[DFT-PBEsol] Al3Ga2P5 [#8], under uniaxial strain of -0.75% in the [100] direction: median of the optical transition energies = 4.547 eV, energy relative to the unstrained structure = 0.549 meV/atom, uniaxial stress (+ tensile, − compressive) = -1.095 GPa
[HISS] GaAl3Mn3YO12 [#148], 120° spin configuration: calculated E_g = 5.43 eV
[DFT-r2SCAN] Mo3Bi10O24 [#5], neutral O monovacancy (V_O), O-rich growth conditions, 4c site at fractional coordinates (0.18, 0.57, 0.64): formation energy before relaxation = 3.84 eV, change in total magnetic moment = 0.0 μB
[r2SCAN+rVV10] C24H24Cu2N6O12 [#2]: E_hull = 309 meV/atom, cohesive energy (E_coh) = 4.89 eV/atom, D_calc = 1.96 g/cm3